* Au₂GaSb (space group R3m): MACE-MPA-0 (machine-learned potential) C44 19.60 GPa, Poisson's ratio (Hill) 0.448
* ordered Hf₀.₅Zr₀.₅Au (space group P4mm): MACE-MPA-0 (machine-learned potential) C44 83.13 GPa, Poisson's ratio (Hill) 0.329, longitudinal sound velocity vl (polycrystalline) 3.949 km/s, S-wave velocity of the polycrystalline material 1.995 km/s, elastic Debye temperature θD 247.4 K
* KCa4Sb3 (space group P4/mmm): HSE06 C44 -6.49 GPa
* Hf2C (space group R-3m): PET-OMAD-S (machine-learned potential) C44 40.96 GPa, Poisson's ratio (Hill) 0.275, longitudinal sound velocity vl (polycrystalline) 4.149 km/s, S-wave velocity of the polycrystalline material 2.313 km/s, elastic Debye temperature θD 303.1 K
* Hf₄AuC₂S (space group P6̄m2): MACE-MPA-0 (machine-learned potential) C44 76.66 GPa, Poisson's ratio (Hill) 0.285, longitudinal sound velocity vl (polycrystalline) 4.643 km/s, S-wave velocity of the polycrystalline material 2.545 km/s, elastic Debye temperature θD 336.4 K
* MgZrPdHg (space group F-43m): PBEsol C44 51.23 GPa, Poisson's ratio (Hill) 0.370, longitudinal sound velocity vl (polycrystalline) 4.122 km/s, S-wave velocity of the polycrystalline material 1.873 km/s, elastic Debye temperature θD 237.7 K
* Zr5Ag (space group P4/mmm): PET-MAD-S 1.6 (machine-learned potential) C44 52.88 GPa, Poisson's ratio (Hill) 0.351, longitudinal sound velocity vl (polycrystalline) 4.077 km/s, S-wave velocity of the polycrystalline material 1.952 km/s, elastic Debye temperature θD 231.6 K
* TiRu₅Al₄ (space group P4/mmm): PET-OMat-S (machine-learned potential) C44 103.9 GPa, Poisson's ratio (Hill) 0.287, longitudinal sound velocity vl (polycrystalline) 6.396 km/s, S-wave velocity of the polycrystalline material 3.494 km/s, elastic Debye temperature θD 483.7 K
* Rb₃SiH₇ (space group P4/mbm): PET-MAD-S 1.6 (machine-learned potential) C44 8.05 GPa, Poisson's ratio (Hill) 0.290, longitudinal sound velocity vl (polycrystalline) 3.233 km/s, S-wave velocity of the polycrystalline material 1.757 km/s, elastic Debye temperature θD 232.6 K
* Cu₄In₃Sn₂Sb (space group P3m1): SevenNet-l3i5 (machine-learned potential) C44 18.27 GPa, Poisson's ratio (Hill) 0.385, longitudinal sound velocity vl (polycrystalline) 3.343 km/s, S-wave velocity of the polycrystalline material 1.448 km/s, elastic Debye temperature θD 176.0 K
* VTiTaO₆ (space group P4₂nm): MACE-MPA-0 (machine-learned potential) C44 79.86 GPa, Poisson's ratio (Hill) 0.306, longitudinal sound velocity vl (polycrystalline) 7.178 km/s, S-wave velocity of the polycrystalline material 3.795 km/s, elastic Debye temperature θD 563.3 K
* MgZn5Te6 (space group P3m1): PET-OMat-S (machine-learned potential) C44 15.20 GPa, Poisson's ratio (Hill) 0.301, longitudinal sound velocity vl (polycrystalline) 3.576 km/s, S-wave velocity of the polycrystalline material 1.909 km/s, elastic Debye temperature θD 203.5 K
* V₇Cr (space group I4/mmm): MACE-MPA-0 (machine-learned potential) C44 21.92 GPa, Poisson's ratio (Hill) 0.413, longitudinal sound velocity vl (polycrystalline) 6.309 km/s, S-wave velocity of the polycrystalline material 2.433 km/s, elastic Debye temperature θD 349.2 K
* LiCu₆Ge (space group P6̄m2): MACE-MPA-0 (machine-learned potential) C44 26.16 GPa, Poisson's ratio (Hill) 0.376, longitudinal sound velocity vl (polycrystalline) 4.332 km/s, S-wave velocity of the polycrystalline material 1.933 km/s, elastic Debye temperature θD 280.6 K
* Sc₂TiGaC (space group P4/mmm): MACE-MPA-0 (machine-learned potential) C44 89.69 GPa, Poisson's ratio (Hill) 0.186, longitudinal sound velocity vl (polycrystalline) 7.112 km/s, S-wave velocity of the polycrystalline material 4.416 km/s, elastic Debye temperature θD 567.3 K
* Ag2ClI (space group P3m1): PET-OMAD-S (machine-learned potential) C44 3.15 GPa, Poisson's ratio (Hill) 0.443, longitudinal sound velocity vl (polycrystalline) 2.670 km/s, S-wave velocity of the polycrystalline material 0.856 km/s, elastic Debye temperature θD 93.91 K
* Sr2Au3Ge (space group R-3m): MACE-MPA-0 (machine-learned potential) C44 11.85 GPa, Poisson's ratio (Hill) 0.362, longitudinal sound velocity vl (polycrystalline) 2.652 km/s, S-wave velocity of the polycrystalline material 1.232 km/s, elastic Debye temperature θD 144.4 K
* Cs₂AgCoCl₆ (space group P3̄m1), in the Rb₂AgCoCl₆ lattice: PET-OMat-S (machine-learned potential) C44 0.34 GPa, Poisson's ratio (Hill) 0.372
* Ta₃Te₄ (space group P6₃/m): MACE-MPA-0 (machine-learned potential) C44 51.68 GPa, Poisson's ratio (Hill) 0.258, longitudinal sound velocity vl (polycrystalline) 3.272 km/s, S-wave velocity of the polycrystalline material 1.869 km/s, elastic Debye temperature θD 209.2 K
* GeGaSbSe (space group P3m1): rev-vdW-DF2 C44 16.71 GPa, Poisson's ratio (Hill) 0.242
* Ga2BP3 (space group I-4m2): PET-OMAD-S (machine-learned potential) C44 74.52 GPa, Poisson's ratio (Hill) 0.250, HV (empirical estimate) 9.235 GPa, longitudinal sound velocity vl (polycrystalline) 6.786 km/s, S-wave velocity of the polycrystalline material 3.918 km/s, elastic Debye temperature θD 504.7 K
* Cr₂FeNi₃ (space group P4/mmm): PBEsol C44 166.4 GPa, Poisson's ratio (Hill) 0.293, longitudinal sound velocity vl (polycrystalline) 6.773 km/s, S-wave velocity of the polycrystalline material 3.664 km/s, elastic Debye temperature θD 553.1 K